Pb5 S1 Se4 (space group C2/m, monoclinic) by PET-MAD-S 1.6 (machine-learned potential) => volume of the conventional unit cell (20 atoms) 579.8 Å³
CrSi (space group P213) by DFT-PBEsol => volume of the conventional unit cell (8 atoms) 94.07 Å³
La3 Rh1 Sn2 Zn3 (space group P-62m, hexagonal) by PET-MAD-S 1.6 (machine-learned potential) => volume of the conventional unit cell 218.0 Å³, number of formula units Z 1
Cd2 Te3 Zn1 (space group Imm2, orthorhombic) by r2SCAN+rVV10 => volume of the conventional unit cell 387.5 Å³, number of formula units Z 2
hexagonal praseodymium(III) oxide by rVV10 => volume of the conventional unit cell (Z = 1) 81.80 Å³, volume per atom 16.36 Å³
Cd2STe (space group P3m1) by MACE-MPA-0 (machine-learned potential) => volume of the conventional unit cell (4 atoms) 125.9 Å³
NO2 (space group Im-3) by HSE06+D3 (remark: doubtful: two programs disagree under rVV10) => volume of the conventional unit cell 480.7 Å³, number of formula units Z 12
K2CeNp2S6 (space group C2/m) by r2SCAN+rVV10 => volume of the conventional unit cell 638.7 Å³, number of atoms in the cell 22
AgPbZrNbO6 (space group R3) by DFT-r2SCAN => volume of the conventional unit cell (hexagonal axes) 399.0 Å³, number of formula units Z 3, volume per atom 13.30 Å³
Y2Os3Si5 (space group P4/mnc) by DFT-r2SCAN => volume of the conventional unit cell 648.8 Å³, number of atoms in the cell 40
erbium chloride (ErCl$_3$) (space group Cmcm, orthorhombic) by vdW-DF3-opt2 => volume of the conventional unit cell 366.6 Å³, number of atoms in the cell 16
HfGa (space group Fm-3m) by DFT-r2SCAN => volume of the conventional unit cell (Z = 4) 159.8 Å³
S2 Se2 Te1 Zn5 (space group I-4m2, tetragonal) by PET-OMat-S (machine-learned potential) => volume of the conventional unit cell 466.0 Å³, number of formula units Z 2
Zn6Cd2SeTe7 (space group Pmm2) by Stillinger-Weber (force field) => volume of the conventional unit cell 462.3 Å³, number of formula units Z 1, volume per atom 28.90 Å³
LiLa2ZnGa2 (space group P-6m2) by MACE-MPA-0 (machine-learned potential) (remark: doubtful: it relaxed to a cell whose proportions differ from the given one's by over 8%) => volume of the conventional unit cell 140.4 Å³, number of formula units Z 1
Cd1 S2 Sn1 (space group C2/m, monoclinic) by N12 => volume of the conventional unit cell 350.8 Å³, number of formula units Z 4
ScZnAlO4 (space group R3m) by rigid-ion Morse (force field) => volume of the conventional unit cell (hexagonal axes) 223.7 Å³, number of atoms in the cell 21
B2 RuZr (space group Pm-3m, cubic) by DFT-r2SCAN => volume of the conventional unit cell 34.64 Å³, number of atoms in the cell 2
Br6 C18 (space group Fdd2, orthorhombic) by rVV10 => volume of the conventional unit cell 3676 Å³, number of atoms in the cell 192
vacancy-ordered double perovskite cesium hexachloroplatinate by SCAN => volume of the conventional unit cell 1077 Å³, number of atoms in the cell 36, volume per atom 29.92 Å³
Bi1 Rh1 Te1 (space group P2$_1$3, cubic) by DFT-HSE06 => volume of the conventional unit cell (12 atoms) 277.0 Å³
lithium peroxide (LiO) (space group P4$_2$/mmc, tetragonal) by MACE-MPA-0 (machine-learned potential) => volume of the conventional unit cell (4 atoms) 45.03 Å³
As1 In6 P5 (space group P31m, trigonal) by PET-MAD-S 1.6 (machine-learned potential) => volume of the conventional unit cell 313.9 Å³, number of atoms in the cell 12, volume per atom 26.16 Å³
Ca2SnTcO6 (space group P21/c) by DFT-HSE06 => volume of the conventional unit cell 238.6 Å³, number of formula units Z 2